Calculated properties

We ran HSE06 hybrid DFT on YbVO3 [P-1] and found that its calculated lowest direct bandgap is 1.44 eV.
When Sc2MgPd [P4/mmm] is calculated with r2SCAN meta-GGA, the ε2^inter(3 eV) is 7.5 and the ε2^inter(5 eV) is 8.6.
When n-type conduction in BaGe7P12 [R-3] is calculated with HSE06+SOC, the (S²σ/τ)_max at T = 300 K is 27 ×10¹⁰ W/(m K² s), the (S²σ/τ)_max at T = 600 K is 37 ×10¹⁰ W/(m K² s) and the (S²σ/τ)_max at T = 900 K is 42 ×10¹⁰ W/(m K² s).
When the BiLuO3/La0.5Bi0.5In0.5Y0.5O3 heterojunction on La0.5Bi0.5In0.5Y0.5O3(001) is calculated with a dielectric-dependent hybrid+SOC (remark: this method failed a lab check: barrier for electrons), the ΔEc (second layer relative to the first layer) is 0.360 eV.
We ran r2SCAN meta-GGA on Sc3TaFe8 [R3m] and found that its μ0M is 0.96 T and its P(EF) is 0.0 %.
We ran r2SCAN+U+rVV10 on NaTl2MnCl6 [I4/m] and found that its local magnetic moment on Mn is 3.74 μB.
When ZrSn2O6 [P-31m] is calculated with r2SCAN meta-GGA, the E(VB) − E(VB−1) is 0.00 eV.
We ran HSE06 hybrid DFT on neutral In on the Sb site (next to 1 Al and 3 In) in In6AlAs5Sb2 [P1] (28-atom cell) and found that its calculated occupied-unoccupied gap is 0.000 eV.
When Cu2Al2Te3S [C2] is calculated with r2SCAN+rVV10 shifted to the HSE06 gap, the calculated blueshift of the absorption onset from the bandgap is 0.25 eV, the direct optical absorption onset E_onset at 10 μm⁻¹ is 3.12 eV, the direct absorption coefficient at 589 nm is 0.22 per μm and the ideal solar cell efficiency for a 0.5 μm thick absorber with direct absorption only is 14.4 %.
When CoAgSn4 [P4/mmm] is calculated with DFT (PBEsol), the heat of formation is 0.0 eV/atom.
When BaTiSe3 [P4mm] is calculated with r2SCAN+D3(BJ), the heat of formation is -1.7 eV/atom.
We ran AM05 on LiZrNO [Pmmn] and found that its mean atomic volume is 11 Å^3/atom.
We ran r2SCAN meta-GGA on TiNi15Si4 [P4/mmm] and found that its plasma frequency is 1.76 eV, its Fermi velocity vF (rms) is 1.53 ×10⁵ m/s, its ρ0λ product is 27.8 ×10⁻¹⁶ Ω m², its minimum plasma energy ħω_p is 1.44 eV, its maximum plasma frequency is 1.90 eV and its ρ × λ (best axis) is 24.8 ×10⁻¹⁶ Ω m².
When ScIr3B2(10-10) [P6/mmm] (top layer a half-occupied layer of ScIr, then B) is calculated with r2SCAN meta-GGA, the displacement of surface scandium atoms away from the middle of the slab is -0.41 Å and the displacement of surface iridium atoms away from the middle of the slab is 0.01 Å.
When C15H12N4O2 [P-1] is calculated with r2SCAN+rVV10, the heat of formation is -0.1 eV/atom.
When LiPd2Cu2 [Amm2] is calculated with r2SCAN meta-GGA, the bulk resistivity at room temperature is 4 micro-ohm cm.